GaSn3 intermetallic (I-42d) by r²SCAN+rVV10 -> unit cell volume (Z = 4) 407.4 Å³
ordered Al0.5Ga1.5O3 (R3) by PET-OMAD-S (machine-learned potential) -> unit cell volume (hexagonal axes) 282.7 Å³, number of atoms in the cell 30
titanium oxide (TiO2) (P6_222) by Buckingham (force field) -> volume of the unit cell 192.6 Å³, number of formula units Z 3
AlCu intermetallic (P6_3/mmc) by GGA-PBEsol -> unit cell volume 61.05 Å³, number of formula units Z 2
Ca2Mn2AsF5 (I4mm) by r²SCAN+U -> unit cell volume 314.0 Å³, number of atoms in the cell 20
CsGa7 intermetallic (R-3m) by GGA-PBEsol -> cell volume (hexagonal axes, Z = 6) 1083 Å³
titanium germanide (Ti5Ge) (P6_3/mmc) by r²SCAN -> cell volume V 199.9 Å³, number of formula units Z 2
chromium titanium molybdenum nitride (CrTi5MoN7) (R3m) by PET-OMat-S (machine-learned potential) -> volume of the unit cell (hexagonal axes) 401.4 Å³, number of atoms in the cell 42, volume per atom 9.557 Å³